| compound | symmetry | system | functional | remark | result | experiment |
|---|---|---|---|---|---|---|
| Ti5Ni7 | P-3m1 | - | r2SCAN | - | hull distance 82 meV/atom; cohesive energy per atom 5.01 eV per atom; D(E_F) 0.80 per eV per atom; Sommerfeld constant without mass enhancement 22.7 mJ/(mol K²); density ρ 7.03 g/cm³ | - |
| rhombohedral NaN3 | - | - | r²SCAN, quasi-harmonic to first order, at constant pressure, with the electrons' part, if any | - | heat capacity at constant pressure at 300 K (r2SCAN) 74.0 J/(mol K) | heat capacity 76.6 J/(mol K) (298 K) |
| MgZn3 | P63/mmc | - | r2SCAN | - | hull distance 50 meV/atom; cohesive energy per atom 1.61 eV per atom; D(E_F) 0.25 per eV per atom; Sommerfeld constant without mass enhancement 2.36 mJ/(mol K²); density ρ 5.68 g/cm³ | - |
| CaI2 | P-3m1 | - | r²SCAN+rVV10 | - | vibrational entropy at 50 K 30.9 J/(mol K); vibrational entropy at 100 K 66.6 J/(mol K); vibrational entropy at 200 K 112.8 J/(mol K); vibrational entropy at 298 K 141.6 J/(mol K); vibrational entropy at 600 K 193.2 J/(mol K); vibrational entropy at 1000 K 231.0 J/(mol K) | standard entropy 142 J/(mol K) (single crystal, 298 K) |
| CoPd2PtTe6 | R-3 | pressure: 2 GPa | PBEsol+DMFT | - | electronic heat capacity coefficient 11.81 mJ/(mol K²) | - |
| CuAl8 | - | (100) film, about 8 Å thick ({110} on the underlying cubic axes), with Co for the outermost Al | PBEsol+DMFT | - | electronic heat capacity coefficient 41.328 mJ/(mol K²) | - |
| Sr2Cu3Zn | Fmmm | - | r2SCAN | - | hull distance 52 meV/atom; cohesive energy per atom 2.87 eV per atom; D(E_F) 0.51 per eV per atom; Sommerfeld constant without mass enhancement 7.14 mJ/(mol K²); density ρ 5.22 g/cm³ | - |
| Ti2Zr2O | P4/mmm | -0.8% biaxial strain in the (110) plane | PBEsol+DMFT | - | electronic heat capacity coefficient 16.830 mJ/(mol K²) | - |
| BaGa2AlSi | Imm2 | - | r2SCAN | - | hull distance 65 meV/atom; cohesive energy per atom 3.57 eV per atom; D(E_F) 0.20 per eV per atom; Sommerfeld constant without mass enhancement 2.40 mJ/(mol K²); density ρ 5.01 g/cm³ | - |
| Cu-substituted Ag9In4 (14 of 36 Ag sites) | - | - | r2SCAN | - | volumetric change from elements to compound -7.43 %; formation enthalpy -0.0251 eV/atom; energy relative to competing phases 0.024 eV/atom | - |
| Tl3Cu2PdF9 | P-3m1 | - | r2SCAN | - | hull distance 24 meV/atom; cohesive energy per atom 3.54 eV per atom; D(E_F) 0.19 per eV per atom; Sommerfeld constant without mass enhancement 6.6 mJ/(mol K²); density ρ 7.87 g/cm³; energy of formation including the spin-orbit interaction -1.769 eV per atom | - |
| Y3Se4 | Cmmm | - | a learned potential, harmonic, on a structure that the potential relaxed and DFT didn't | - | upper edge divided by lower edge of the lowest-frequency gap in the phonon spectrum computed with a machine-learning force field (1 without a gap) 1; ZPE (MLIP) 27.2 meV/atom; vibrational contribution to the entropy at T = 298 K (ML potential) 252.0 J/(mol K) | - |
| As0.35Te0.6Se0.05 glass | - | - | r²SCAN+rVV10 | a learned potential made the glass | S_vib(300 K) 5.70 k_B per atom; ZPVE 20.4 meV/atom | - |
| TaNb2 | I4/mmm | - | r2SCAN | - | hull distance 4 meV/atom; cohesive energy per atom 6.94 eV per atom; D(E_F) 1.31 per eV per atom; Sommerfeld constant without mass enhancement 9.27 mJ/(mol K²); density ρ 11.27 g/cm³; energy of formation including the spin-orbit interaction -0.003 eV per atom | - |
| B0.25C0.65N0.1 glass (mass density 2.802 g cm⁻³) | - | - | r²SCAN+rVV10 | a learned potential made the glass | S_vib(300 K) 0.629 k_B per atom; ZPVE 155 meV/atom | - |
| ScFeP | Pnma | - | PBEsol+DMFT at 600 K with a fixed double counting | - | magnetic-ion contribution to the states at the poorer edge of the DMFT gap (0 if there is no gap or a wide band sets it) 0.00 %; electronic heat capacity coefficient by DMFT 33.0 mJ/(mol K²) | - |
| Zn3Sc3N5 | P6_3/mmc | - | r²SCAN, harmonic, at constant volume | - | r²SCAN-calculated harmonic lattice heat capacity C_v at 298 K 216 J/(mol K) | - |
| V2Ru3Ir3 | P-6m2 | - | r2SCAN | - | hull distance 20 meV/atom; cohesive energy per atom 6.56 eV per atom; D(E_F) 1.02 per eV per atom; Sommerfeld constant without mass enhancement 19.36 mJ/(mol K²); density ρ 14.99 g/cm³; energy of formation including the spin-orbit interaction -0.359 eV per atom | - |
| YCr2Si2 | I4/mmm | under biaxial strain of -2% in the (001) plane | PBEsol+DMFT | - | electronic heat capacity coefficient 37.340 mJ/(mol K²) | - |
| MoSi3C4 | Pmm2 | Pm site ordering | PBEsol+DMFT | - | electronic heat capacity coefficient 8.704 mJ/(mol K²) | - |
| SrCu8As4 | I4/m | - | r2SCAN | - | hull distance 0.0 meV/atom; cohesive energy per atom 3.66 eV per atom; D(E_F) 0.28 per eV per atom; Sommerfeld constant without mass enhancement 8.6 mJ/(mol K²); density ρ 7.14 g/cm³ | - |
| NiSn4 | P4/nbm | - | PBEsol+DMFT | - | electronic heat capacity coefficient 5.980 mJ/(mol K²) | - |
| BaMgCuGa | R3m | - | r2SCAN | - | hull distance 98 meV/atom; cohesive energy per atom 2.83 eV per atom; D(E_F) 0.46 per eV per atom; Sommerfeld constant without mass enhancement 4.36 mJ/(mol K²); density ρ 4.61 g/cm³ | - |
| HfTaV2C4 | C2/m | ε_[100] = +3%, uniaxial | PBEsol+DMFT | - | electronic heat capacity coefficient 9.288 mJ/(mol K²) | - |